Simulation summary

* Cs5PaSe5 in C2: r2SCAN+rVV10 theoretical band gap E_g 1.82 eV
* RhGaF6 in R-3, rhombohedral: DFT (r2SCAN) specific isochoric heat capacity c_v at T = 298 K 0.556 J/(g K)
* PuAcN2I in P2_1/m, monoclinic: r2SCAN+rVV10 absolute local spin moment on Pu including SOC 3.31 μ_B
* TlMnCrI6 in P312: r2SCAN+U+rVV10 atomic volume 37.9 Å^3/atom
* Zr5Pd4Zn in P4/mmm: DFT (r2SCAN) number of electrons in occupied 4d states per Zr atom 3.0, occupied Zr 4d band centre relative to E_F -2.26 eV, number of electrons in occupied 4d states per Pd atom 9.2, occupied Pd 4d band centre relative to E_F -3.87 eV, number of electrons in occupied 3d states per Zn atom 9.9, occupied Zn 3d band centre relative to E_F -7.39 eV
* MgP2O6 in C2/c, monoclinic, neutral oxygen vacancy defect, site 8f at 0.23 0.08 0.85, O-rich: DFT (r2SCAN) unrelaxed E_form 4.70 eV, net magnetic moment change Δμ 0.0 μ_B
* tetragonal GeO2, nitrogen–vacancy defect pair (N_O–Vac_O): hybrid DFT (HSE06) total magnetic moment in charge state +2 1 μ_B, total magnetic moment in charge state +1 0 μ_B, total magnetic moment in charge state -1 0 μ_B
* Ga3PtBa2 in Fmmm, orthorhombic: DFT (r2SCAN) number of electrons in occupied 5p states per Ba atom 6.0, occupied Ba 5p band centre relative to E_F -13.68 eV, number of electrons in occupied 5d states per Pt atom 9.2, occupied Pt 5d band centre relative to E_F -2.95 eV, number of electrons in occupied 4s states per Ga atom 1.3, occupied Ga 4s band centre relative to E_F -6.23 eV